Calculated properties

crystal  space group  theory  remark  result
B2BaCdO6Sr  Cm, No. 8  r2SCAN meta-GGA  -  cell volume 286.9 Å³; number of atoms in the cell 22
La5Ag3  I4/mcm  r2SCAN meta-GGA  -  cell volume (32 atoms) 988.2 Å³
ordered Hf0.5Ti0.5O2  Pmc21, No. 26  r2SCAN meta-GGA  -  cell volume (12 atoms) 221.0 Å³; volume per atom 18.41 Å³
Y4Fe4B3C  I4mm  r2SCAN+rVV10  -  cell volume (24 atoms) 370.8 Å³; volume per atom 15.45 Å³
CoNiB2  Amm2  optB88-vdW  -  cell volume 63.74 Å³; number of atoms in the cell 8; volume per atom 7.967 Å³
PdRb2S3Se3  Pm, No. 6  r2SCAN+rVV10  -  cell volume 490.9 Å³; number of formula units Z 2
CdI2-type S2Si  P-3m1, No. 164  HSE06+D3  -  cell volume (3 atoms) 54.89 Å³; volume per atom 18.30 Å³
Cr2MnO6Sn  R3, No. 146  SevenNet-0 (machine-learned potential)  -  cell volume (hexagonal axes) 339.7 Å³; number of formula units Z 3; volume per atom 11.32 Å³
ferroelectric Bi2Nb2O9Pb  -  r2SCAN meta-GGA  -  cell volume 789.0 Å³; number of formula units Z 4
TiVMo2Pd2  Imma  r2SCAN-L  -  cell volume (Z = 4) 365.6 Å³; volume per atom 15.23 Å³
In3PS3  Cmc21, No. 36  r2SCAN meta-GGA  -  cell volume 755.7 Å³; number of atoms in the cell 28
O3PdZr  C2, No. 5  r2SCAN meta-GGA  -  cell volume (160 atoms) 1931 Å³
Ba3GaPd3Si2Zn3  Cm, No. 8  HSE06 hybrid DFT  -  cell volume 581.6 Å³; number of formula units Z 2
Al3AsN4  P-43m, No. 215  LAK  -  cell volume (Z = 1) 94.68 Å³
CuGaLaPd  R3m, No. 160  r2SCAN meta-GGA  -  cell volume (hexagonal axes, Z = 3) 243.1 Å³; volume per atom 20.26 Å³
ClCu2N  P-4m2, No. 115  SevenNet-l3i5 (machine-learned potential)  doubtful: it relaxed to a cell whose proportions differ from the given one's by over 8%  cell volume (4 atoms) 61.82 Å³
HfS  F-43m, No. 216  MACE-MPA-0 (machine-learned potential)  -  cell volume (Z = 4) 181.6 Å³
F5K2Ni  P4/mmm, No. 123  HSE06 hybrid DFT  -  cell volume 133.9 Å³; number of formula units Z 1
Mg2NiBr6  C2/m  r2SCAN+rVV10  -  cell volume (18 atoms) 458.4 Å³
AlBr2Cl  P1, No. 1  vdW-DF3-opt1  -  cell volume 201.6 Å³; number of formula units Z 2
HgIn4Bi4Se  R3m  HISS  -  cell volume (hexagonal axes, 30 atoms) 1077 Å³; volume per atom 35.91 Å³
ordered La2Te1.5Se0.5S  Pm, No. 6  HSE06+D3(BJ)  -  cell volume 324.1 Å³; number of atoms in the cell 10; volume per atom 32.41 Å³
AuCa4N2Sn  Amm2, No. 38  MACE-MPA-0 (machine-learned potential)  -  cell volume (Z = 2) 337.0 Å³
BaGaHgPd  R3m, No. 160  r2SCAN+SOC  -  cell volume (hexagonal axes) 311.9 Å³; number of formula units Z 3
CuO3Sn  R32, No. 155  GGA-PBEsol  -  cell volume (hexagonal axes) 338.3 Å³; number of formula units Z 6; volume per atom 11.28 Å³
MgZnSiO4  Imma  r2SCAN meta-GGA  -  cell volume 546.0 Å³; number of formula units Z 8; volume per atom 9.750 Å³
CrO5P  Pnma, No. 62  r2SCAN+U  -  cell volume 335.7 Å³; number of atoms in the cell 28
AgTi2Zr3  P4/mmm, No. 123  GGA-PBEsol  -  cell volume 116.6 Å³; number of formula units Z 1
CNiSi  F-43m, No. 216  r2SCAN meta-GGA  -  cell volume (12 atoms) 126.2 Å³
LaAu4ZnIn  I-4m2  GAM  -  cell volume (Z = 2) 304.3 Å³
Ge2NbSi2Ti3  Pmmm, No. 47  GGA-PBEsol  -  cell volume 121.6 Å³; number of formula units Z 1
O5SbTa  I4mm, No. 107  PET-OMat-S+D3(BJ) (machine-learned potential)  -  cell volume (Z = 2) 261.5 Å³; volume per atom 18.68 Å³